DFT results

PBEsol gives defect chalcopyrite HgAl2Se4 a lowest optical phonon at the zone centre (negative if imaginary) of 50.05 cm⁻¹, a mean linear thermal expansion coefficient at 300 K of 8.813 10⁻⁶/K, a mean Grüneisen parameter at 300 K of 0.640, a heat capacity at constant pressure at 300 K of 161.84 J/(mol K) and an entropy at 298.15 K of 255.15 J/(mol K).
PBEsol predicts that TiTaCN (space group P4/mmm, no. 123) has an entropy at 298.15 K of 71.72 J/(mol K).